Computed values

At the r²SCAN level, Zr₂FeRh in P4/mmm, no. 123 shows a nearest neighbours (Zr–Fe) of 2.77 Å and a nearest neighbours (Zr–Rh) of 2.84 Å.
According to r²SCAN, NbV2Pd6 in C2/m has a quadrupole coupling size (V) of 4.12 MHz and a highest NQR line (V) of 0.860 MHz.
At the r²SCAN+U level, MgNi₂F₆ in P3̄1m, no. 162 shows a gap slope with pressure of 7.1 meV/GPa, a computed gap slope with log volume of -0.76 eV, a computed least direct gap slope with log volume of -0.77 eV, a log moment slope with log volume of 0.00 and a hydrostatic bulk modulus of 107 GPa.
According to r²SCAN, TiTa₂Ir in P4₂/mmc, no. 131 has a mean Bader charge (Ti) of 1.16 e, a mean Bader charge (Ta) of 0.66 e and a mean Bader charge (Ir) of -2.48 e.
According to HSE, an O self-interstitial in InGaZnO glass (atomic ratio In:Ga:Zn:O = 14.3:14.3:14.3:57.1) (remark: this method failed its lab check; a learned potential made the glass) has a standard deviation over sites of the transition level above valence band (+1/0) of 0.22 eV, a standard deviation over sites of the transition level above valence band (0/-1) of 0.11 eV, a standard deviation over sites of the transition level above valence band (-1/-2) of 0.25 eV and a standard deviation over sites of the transition level above valence band (0/-2) of 0.13 eV.
At the r²SCAN+rVV10 level, P63/mmc TaS2(0001) on R-3 La4Ti3O12(0001) (remark: this method failed a lab check: work of separation) shows a work of separation of 0.567 J/m².
At the r²SCAN with HSE06 band edges level, a Zn-on-S antisite in 4H-ZnS in P6₃mc, no. 186 (Wyckoff position 2a at (0, 0, 0.19), chemical potentials most favourable to the defect) (remark: further charges may be stable) shows a formation energy with Fermi level in mid gap of 2.90 eV.
According to a learned potential, on slabs that it relaxed and DFT didn't, Cs₂RbPd₃In₅ in P3̄m1, no. 164 has a mean surface energy of the equilibrium shape, from slabs that a learned potential relaxed and DFT didn't of 0.15 J/m², a share of the equilibrium shape on its main form of face, from slabs that a learned potential relaxed and DFT didn't of 81 %, a flatness of the equilibrium shape, from slabs that a learned potential relaxed and DFT didn't of 7.56, an elongation of the equilibrium shape, from slabs that a learned potential relaxed and DFT didn't of 1 and a sphericity of the equilibrium shape, from slabs that a learned potential relaxed and DFT didn't of 0.50.